1. monoclinic Ni₂Co₆PtIr (space group Pm, No. 6): HSE06 volume 12.7 A^3/atom